Simulation summary

r2SCAN+rVV10 predicts that P63/mmc Ru(10-11) on 6H SiC(10-10) (remark: this method failed a lab check: work of separation) has a work of separation of 4.12 J/m².
r2SCAN+rVV10 predicts that IrF3(10-14) [R-3c] covered by ZnP2(001) [P4_32_12] has a work of separation of 2.22 J/m², a shortest distance across of 1.91 Å and an interface dipole of -2.44 eV.
r2SCAN+rVV10 predicts that P63/mmc K3As(10-10) on I-42d CuGaSe2(103) has a work of separation of 0.980 J/m², a shortest distance across of 2.42 Å and an interface dipole of -3.15 eV.
r2SCAN+rVV10 gives Ta2AlC(0001) [P6_3/mmc] covered by NbPd3(001) [I4/mmm] a work of separation of 5.60 J/m², a shortest distance across of 2.66 Å and a contact potential of -0.383 eV.
r2SCAN+rVV10 predicts that TaO2(100) [P4_2/mnm] covered by ZrC(100) [Fm-3m] has a work of separation of 2.10 J/m², a shortest distance across of 2.03 Å and a contact potential of -0.70 eV.
r2SCAN+rVV10 gives CoF2(100) [P4_2/mnm] covered by LaTaO4(100) [P2_1/c] a work of separation of 0.99 J/m², a shortest distance across of 1.95 Å and an interface dipole of -0.88 eV.
r2SCAN+rVV10 predicts that bilayer TiOBr has a work of separation of 0.238 J/m², a shear stiffness of 16.6 GPa/nm and a gap between the layers' outermost nuclei of 2.900 Å.
r2SCAN+rVV10 gives P-6m2 InSe(0001) on R-3m Ba3Nb2O8(0001) a work of separation of 0.231 J/m², a shortest distance across of 3.43 Å and an interface dipole of 0.481 eV.